SrLa3Al8 [R3m]
functional: r²SCAN
average net Bader charge per Sr atom: 1.18 e
average net Bader charge per La atom: 1.10 e
average net Bader charge per Al atom: -0.56 e

Hf2NTa [Cmmm]
functional: MACE-MPA-0 (machine-learned potential)
remark: without LO-TO splitting
top zone-centre optical mode: 448 1/cm

RbNa2CuO2 [I4mm], on the lattice of KNa2CuO2
functional: HSE06+BSE
binding energy of the lowest zero-momentum exciton: 1.510 eV

Ba3SrF8 [I4/mmm]
functional: HSE
high-frequency relative permittivity: 2.18
real part of the refractive index: 1.48
birefringence magnitude: 0.000
normal-incidence reflectance below the band gap: 0.037
electronic part of the polarisability (α_el): 15.3 Å³ per formula unit

Cu2S3SiTeZn [Cm], substitutional F on the S site (F_S), 2a position with (x, y, z) = (0.86, 0, 0.71)
functional: HSE
(+1/−1) charge transition level above the VBM: 1.21 eV
(+1/−1) charge transition level below the CBM: 0.64 eV

LiRhSbY [F-43m]
functional: HISS
cell volume per atom: 17.8 Å^3/atom

Rh3Sn2Y [P6mm]
functional: r²SCAN
cell volume per atom: 19.6 Å^3/atom

ClNO4S [P21/c]
functional: HSE
calculated E_g^dir: 3.38 eV
bandgap calculated with spin–orbit coupling (SOC): 3.38 eV

MgZnO2 [P3m1]
functional: r²SCAN
conduction-band Fröhlich electron–phonon coupling constant: 1.09
stabilisation energy of the electron polaron: 85 meV
polaron mass for electrons: 0.35 mₑ
hole–LO-phonon Fröhlich coupling α_h: 2.78
binding energy of the hole polaron: 223 meV
polaron-renormalized hole effective mass: 4.4 mₑ

BaGa2Ir [Cmcm]
functional: r²SCAN
bulk modulus B_0: 66 GPa

Ti5In3 [Cmmm], on the lattice of Ti5Mg3
functional: r²SCAN
calculated E_gap: 0.00 eV

CuB2S4O16 [P-1]
functional: r²SCAN
F_vib including zero-point energy at 50 K: 108 meV atom⁻¹
F_vib including zero-point energy at 100 K: 107 meV atom⁻¹
F_vib including zero-point energy at 200 K: 100 meV atom⁻¹
F_vib including zero-point energy at 298 K: 87 meV atom⁻¹
F_vib including zero-point energy at 600 K: 21 meV atom⁻¹
F_vib including zero-point energy at 1000 K: -115 meV atom⁻¹

AsGa5P4 [I-4]
functional: r²SCAN
calculated minimum direct energy gap: 2.073 eV
experiment: GaP0.8As0.2 (alloy, F-43m): smallest direct gap 2.44 eV (polycrystal, 1e+17 carriers per cm³, 300 K, electroreflectance)

Au2GeSb [Pmmn]
functional: r²SCAN
L* (CIELAB colour): 89
CIELAB red-green coordinate a*: -1
b*: 5
C* (CIELAB color): 5

Cu5Pt6Sc [P2/m]
functional: r²SCAN
Fermi-level DOS projected onto Sc 3d orbitals (per eV per Sc atom): 0.18
Fermi-level DOS projected onto Pt 5d orbitals (per eV per Pt atom): 0.33
Fermi-level DOS projected onto Cu 3d orbitals (per eV per Cu atom): 0.19

Ba4Nb14O23 [Cmmm]
functional: r²SCAN
elastic constant C11: 295 GPa
elastic constant C12: 111 GPa
elastic constant C13: 94.7 GPa
elastic constant C22: 307 GPa
elastic constant C23: 88.5 GPa
elastic constant C33: 464 GPa

MnNi5Zn6 [Immm]
functional: r²SCAN
bulk modulus B_0: 153 GPa

C12H13NO2 [P21]
functional: HSE
calculated E_gap: 5.31 eV

Cu3IrY4 [Pmm2]
functional: r²SCAN
total DOS at the Fermi energy calculated with SOC: 0.65 per eV per atom
spin-orbit-corrected cohesive energy E_coh: 4.72 eV/atom

D023 InPd3, +0.5% [001] uniaxial strain
functional: r²SCAN
remark: doubtful: the average over energy may be far from the value at the Fermi level itself, and can even change the other way
density of states N(E) averaged over approximately E_F ± 0.2 eV: 0.357 states/eV per atom

Al3ITe3 [Pnma]
functional: r²SCAN+rVV10
F_vib including zero-point energy at 50 K: 30 meV atom⁻¹
F_vib including zero-point energy at 100 K: 24 meV atom⁻¹
F_vib including zero-point energy at 200 K: 0.0 meV atom⁻¹
F_vib including zero-point energy at 298 K: -34 meV atom⁻¹
F_vib including zero-point energy at 600 K: -181 meV atom⁻¹
F_vib including zero-point energy at 1000 K: -436 meV atom⁻¹

V2CoNi9 [P4/mmm]
functional: r²SCAN
net magnetization: 0.00 Bohr magnetons per atom

lanthanum pyrosilicate [P21/c], conduction-band electrons
functional: r²SCAN + spin-orbit coupling
thermoelectric power at 300 K and a carrier density of 1e+18 cm⁻³: -447 μV K⁻¹
thermoelectric power at 300 K and a carrier density of 1e+19 cm⁻³: -253 μV K⁻¹
thermoelectric power at 300 K and a carrier density of 1e+20 cm⁻³: -94 μV K⁻¹

Ag2GeS3TeZn [Cm]
functional: a search for surface states (r²SCAN+rVV10)
remark: may differ on a face or cut of like energy; a narrow gap among heavy atoms, without spin-orbit coupling
calculated extent of unoccupied surface states into the band gap: 0.00 eV
calculated intrusion of filled surface bands into the bulk gap: 0.00 eV
calculated part of the energy gap E_g taken up by surface states: 0.00 eV